First-principles data

RhCo4 (I4/mmm), (101) surface, 10.1 Å film / BEEF-vdW / net spin moment 1.51 μB/atom
CoFeNi₄S₈ (F4̄3m, cubic) / r²SCAN / K0 87 GPa